{"formula": "MnFe2B4", "sg": "#71", "xc": "PBEsol+DMFT", "electronic heat capacity coefficient γ [mJ/(mol K²)]": 64.022}
{"formula": "amorphous InTeSe (atomic ratio In:Te:Se = 17:75:8)", "xc": "r2SCAN+rVV10", "remark": "a learned potential made the glass", "vibrational entropy at 300 K [k_B per atom]": 6.00, "zero-point energy [meV/atom]": 17.5}
{"formula": "Co7Ge3", "sg": "#12", "xc": "PBEsol+DMFT", "electronic heat capacity coefficient γ [mJ/(mol K²)]": 66.51}
{"formula": "TaV6Al", "sg": "#38", "xc": "r2SCAN", "energy above hull [meV/atom]": 109, "cohesive energy [eV/atom]": 5.03, "states at Fermi level [per eV per atom]": 1.05, "unenhanced Sommerfeld coefficient [mJ/(mol K²)]": 19.76, "density [g/cm³]": 7.51, "formation energy with spin-orbit coupling [eV/atom]": -0.083}
{"formula": "L21 TaNi2Ga", "xc": "PBEsol+DMFT", "electronic heat capacity coefficient γ [mJ/(mol K²)]": 5.392}
{"formula": "amorphous WZrN (atomic ratio W:Zr:N = 56:5:39)", "xc": "r2SCAN", "remark": "a learned potential made the glass", "vibrational entropy at 300 K [k_B per atom]": 3.09, "zero-point energy [meV/atom]": 55.2}
{"formula": "Rh3Cu5", "sg": "#166", "xc": "r2SCAN", "energy above hull [meV/atom]": 51, "cohesive energy [eV/atom]": 4.42, "states at Fermi level [per eV per atom]": 0.84, "unenhanced Sommerfeld coefficient [mJ/(mol K²)]": 15.84, "density [g/cm³]": 10.37}
{"formula": "Y2Ru2Zn3", "sg": "#12", "xc": "r2SCAN", "energy above hull [meV/atom]": 78, "cohesive energy [eV/atom]": 3.92, "states at Fermi level [per eV per atom]": 0.66, "unenhanced Sommerfeld coefficient [mJ/(mol K²)]": 10.92, "density [g/cm³]": 7.29}